Computed values

| formula | space group | functional | remark | result |
|---|---|---|---|---|
| GdSi3N5 | P212121 | r²SCAN | - | net magnetic moment μ 0.78 μB/atom |
| EuIrSi3 | I4mm | r²SCAN | without LO-TO splitting | highest phonon wavenumber at q = 0 (without LO–TO splitting) 384 cm-1 |
| La2Pd3Sn4Ge | P-4m2 | r²SCAN | - | Ge 4p PDOS at E_F (states/eV/Ge atom) 0.23 |
| Li2BiInSe4 | P2/m | r²SCAN | - | mean Bader effective charge Q_B of Li 0.91 e; mean Bader effective charge Q_B of Bi 1.19 e; mean Bader effective charge Q_B of In 1.26 e; mean Bader effective charge Q_B of Se -1.07 e |
| CaSc3Zn4 | P4/mmm | r²SCAN | - | unscreened Drude plasma frequency ħω_p 4.06 eV; smallest principal Drude plasma energy ħω_p 3.32 eV; first (lowest) plasmon energy 13.01 eV; solar absorptance of an opaque sample 46 %; visible light transmittance of a 10 nm film 31 %; spectral extent of optical hyperbolicity 0.00 eV |
| Ga2AlPSb2 | P3m1 | PET-OMat-S (machine-learned potential) | - | lowest optical-branch frequency at the BZ center (negative for an imaginary mode) 41.63 cm-1 |
| C12H16BN6NaS3 | P-1 | r2SCAN+rVV10 | - | theoretical E_g 3.46 eV |
| Si0.55Ca0.27Al0.18O1.32N0.21 glass | - | r2SCAN with HSE06's shift | a learned potential made the glass | theoretical Tauc gap 5.535 eV; optical constant n at 633 nm 1.671 |